* Au2SrGe2 (I4/mmm): r²SCAN net moment 0.00 μB/formula unit
* SnSr4NaSe3S (Pmmn): r²SCAN total spin moment per formula unit 0.00 μB